Calculated properties

* lutetium oxychloride (LuOCl) in No. 129: r²SCAN+D4 volumetric mass density 7.87 g cm⁻³, decomposition energy ΔEd (compound minus competing phases) 60 meV per atom
* Li₂₅Lu₆Ir₅ in No. 123: r2SCAN volumetric mass density 5.07 g cm⁻³, decomposition energy ΔEd (compound minus competing phases) 28 meV per atom, E_coh per atom 3.09 eV per atom, DOS at the Fermi level 0.47 per eV per atom
* Li₂SrPb in No. 225: r2SCAN volumetric mass density 5.39 g cm⁻³, decomposition energy ΔEd (compound minus competing phases) 14 meV per atom, E_coh per atom 2.45 eV per atom, DOS at the Fermi level 0.04 per eV per atom
* La₂MoO₆ in No. 142: r2SCAN volumetric mass density 5.78 g cm⁻³, decomposition energy ΔEd (compound minus competing phases) -56 meV per atom, E_coh per atom 6.57 eV per atom
* Sc2HfSnB in P4/mmm: r2SCAN volumetric mass density 6.74 g cm⁻³, decomposition energy ΔEd (compound minus competing phases) 109 meV per atom, E_coh per atom 5.39 eV per atom, DOS at the Fermi level 0.40 per eV per atom
* Li2AlB2 in R-3m: PBE volumetric mass density 1.67 g cm⁻³, decomposition energy ΔEd (compound minus competing phases) 111 meV per atom, E_coh per atom 3.94 eV per atom, DOS at the Fermi level 0.26 per eV per atom
* tetragonal YNbO4 in I41/a: PBE volumetric mass density 5.37 g cm⁻³, E_coh per atom 7.11 eV per atom; vs experiment: density = 5.7 g/cm³ (fergusonite, tetragonal, natural mineral)
* skutterudite iridium triphosphide in No. 204: r2SCAN volumetric mass density 7.28 g cm⁻³, decomposition energy ΔEd (compound minus competing phases) -125 meV per atom, E_coh per atom 5.07 eV per atom; vs experiment: density = 7.36 g/cm³ (skutterudite)
* CoWO2F4 in C2: PBE volumetric mass density 4.65 g cm⁻³, decomposition energy ΔEd (compound minus competing phases) -14 meV per atom, E_coh per atom 5.23 eV per atom
* MgCrB₄ in No. 191: r2SCAN volumetric mass density 3.79 g cm⁻³, E_coh per atom 5.27 eV per atom, DOS at the Fermi level 0.28 per eV per atom
* CaThAu2Sb2 in P-6m2: r2SCAN volumetric mass density 9.37 g cm⁻³, E_coh per atom 4.23 eV per atom, DOS at the Fermi level 0.124 per eV per atom
* Sr₂NiCu in No. 194: r2SCAN volumetric mass density 4.13 g cm⁻³, decomposition energy ΔEd (compound minus competing phases) 20 meV per atom, E_coh per atom 3.07 eV per atom, DOS at the Fermi level 0.79 per eV per atom
* Sc₃RhC₄ in No. 12: r2SCAN volumetric mass density 5.12 g cm⁻³, decomposition energy ΔEd (compound minus competing phases) -28 meV per atom, E_coh per atom 6.62 eV per atom, DOS at the Fermi level 0.19 per eV per atom
* Y₃PdAg₂In₃ in No. 189: r2SCAN volumetric mass density 7.60 g cm⁻³, decomposition energy ΔEd (compound minus competing phases) 1 meV per atom, E_coh per atom 3.91 eV per atom, DOS at the Fermi level 0.48 per eV per atom
* NaScTe₂ in No. 166: r²SCAN+rVV10 volumetric mass density 4.72 g cm⁻³, decomposition energy ΔEd (compound minus competing phases) -95 meV per atom, E_coh per atom 4.00 eV per atom
* LiCrHfO₄ in No. 74: r2SCAN volumetric mass density 6.33 g cm⁻³, decomposition energy ΔEd (compound minus competing phases) 92 meV per atom, E_coh per atom 6.18 eV per atom
* dizirconium silicide (Zr₂Si) in No. 140: r²SCAN+rVV10 volumetric mass density 6.05 g cm⁻³, decomposition energy ΔEd (compound minus competing phases) -48 meV per atom, E_coh per atom 6.44 eV per atom, DOS at the Fermi level 0.43 per eV per atom; vs experiment: density = 5.99 g/cm³ (tetragonal, theoretical density)
* platinum(IV) iodide (PtI₄) in No. 15: rev-vdW-DF2 volumetric mass density 6.76 g cm⁻³, decomposition energy ΔEd (compound minus competing phases) 28 meV per atom; vs experiment: PtI4 (I41/a): density = 6.064 g/cm³
* Ag2CuTaSe4 in P-42m: PBE volumetric mass density 5.71 g cm⁻³, decomposition energy ΔEd (compound minus competing phases) -7 meV per atom, E_coh per atom 3.88 eV per atom
* K2HfP2 in Ibam: r²SCAN+rVV10 volumetric mass density 3.42 g cm⁻³, decomposition energy ΔEd (compound minus competing phases) 19 meV per atom, E_coh per atom 3.96 eV per atom
* Fe3GeH in Pm-3m: PBE volumetric mass density 8.14 g cm⁻³, decomposition energy ΔEd (compound minus competing phases) 40 meV per atom, E_coh per atom 4.18 eV per atom, DOS at the Fermi level 1.08 per eV per atom
* CdHfN₂ in No. 156: r2SCAN volumetric mass density 9.71 g cm⁻³, decomposition energy ΔEd (compound minus competing phases) 129 meV per atom, E_coh per atom 5.22 eV per atom
* UTc2 in R-3m: r2SCAN volumetric mass density 13.48 g cm⁻³, E_coh per atom 6.04 eV per atom, DOS at the Fermi level 1.54 per eV per atom
* CPNCl₂ in No. 11: r²SCAN+D4 volumetric mass density 1.77 g cm⁻³, decomposition energy ΔEd (compound minus competing phases) 486 meV per atom
* barium hexachloroplatinate (BaPtCl₆) in No. 148: r2SCAN volumetric mass density 4.47 g cm⁻³, decomposition energy ΔEd (compound minus competing phases) 36 meV per atom, E_coh per atom 3.44 eV per atom
* Eu2Pd4Pt2B in Imm2: r2SCAN volumetric mass density 12.48 g cm⁻³, decomposition energy ΔEd (compound minus competing phases) -13 meV per atom, E_coh per atom 5.01 eV per atom, DOS at the Fermi level 0.89 per eV per atom
* Co₂H in No. 164: r2SCAN volumetric mass density 8.51 g cm⁻³, E_coh per atom 3.87 eV per atom, DOS at the Fermi level 0.55 per eV per atom
* CeNi₄B in No. 191: r2SCAN volumetric mass density 8.64 g cm⁻³, E_coh per atom 5.22 eV per atom, DOS at the Fermi level 0.79 per eV per atom
* Ta₄PdSi in No. 124, treated as non-magnetic: r2SCAN volumetric mass density 14.28 g cm⁻³, E_coh per atom 7.10 eV per atom, DOS at the Fermi level 0.96 per eV per atom
* silver iodide (AgI) in No. 139: r²SCAN+rVV10 volumetric mass density 6.36 g cm⁻³, decomposition energy ΔEd (compound minus competing phases) 49 meV per atom, E_coh per atom 2.53 eV per atom; vs experiment: AgI (phase not stated): density = 5.7 g/cm³ (298 K), cohesive energy = 2.348 eV per atom
* manganese metagermanate (MnGeO₃) in No. 14: r²SCAN+U volumetric mass density 5.45 g cm⁻³, decomposition energy ΔEd (compound minus competing phases) 75 meV per atom; vs experiment: MnGeO3 (orthopyroxene, Pbca): density = 4.777 g/cm³ (calculated from lattice constants, X-ray diffraction)
* ScMnCo₄ in No. 216: r2SCAN volumetric mass density 7.15 g cm⁻³, E_coh per atom 4.60 eV per atom, DOS at the Fermi level 1.04 per eV per atom